Calculated properties

| Formula | Space group | Method | Remark | Result |
|---|---|---|---|---|
| SnZrI6 | R-3 | r²SCAN | - | Γ-point frequency of the computational cell's topmost phonon branch 159.1 cm⁻¹ |
| trigonal Zr2HfSe6 | P-31m | r2SCAN+rVV10 | - | Γ-point frequency of the computational cell's topmost phonon branch 242.9 cm⁻¹ |
| orthorhombic Ga6AgCuSc4 | Fmm2 | MACE-MPA-0 (machine-learned potential) | - | Γ-point frequency of the computational cell's topmost phonon branch 243.3 cm⁻¹ |
| tetragonal Sn3CuBa | I4mm | PBEsol | - | Γ-point frequency of the computational cell's topmost phonon branch 179.4 cm⁻¹ |
| monoclinic HgZnSe2 | Cm | LDA | - | Γ-point frequency of the computational cell's topmost phonon branch 219.6 cm⁻¹; ΔE_mix vs. P63mc ZnSe and P63mc HgSe 20.68 meV per atom |
| monoclinic GaCu2Pt2Ni | P2/m | MACE-MPA-0 (machine-learned potential) | - | Γ-point frequency of the computational cell's topmost phonon branch 229.8 cm⁻¹; ΔE_mix vs. Cmmm Ni3Cu2Ga and Cmmm Pt3Cu2Ga -19.12 meV per atom |
| orthorhombic Ga2AlCo4Ge | Pmmm | HSE06 | doubtful | Γ-point frequency of the computational cell's topmost phonon branch 337.2 cm⁻¹ |
| NaLi2Bi | Immm | r²SCAN | doubtful: two programs disagree under PBEsol | Γ-point frequency of the computational cell's topmost phonon branch 346.1 cm⁻¹ |
| tetragonal Bi4SrBa3Cs4 | I-42m | r²SCAN | - | Γ-point frequency of the computational cell's topmost phonon branch 117.8 cm⁻¹; ΔE_mix vs. P4/nmm CsSrBi and P4/nmm CsBaBi 2.913 meV per atom |
| monoclinic AlInAg2S2Se2 | C2 | PBEsol | - | Γ-point frequency of the computational cell's topmost phonon branch 414.6 cm⁻¹ |
| orthorhombic Ni2SrSiGe | Fmm2 | MACE-MPA-0 (machine-learned potential) | - | Γ-point frequency of the computational cell's topmost phonon branch 282.7 cm⁻¹; ΔE_mix vs. I4/mmm SrNi2Si2 and I4/mmm SrNi2Ge2 -3.868 meV per atom |
| trigonal Ru2FeLaSr2O9 | P-3m1 | MACE-MPA-0 (machine-learned potential) | - | Γ-point frequency of the computational cell's topmost phonon branch 711.7 cm⁻¹ |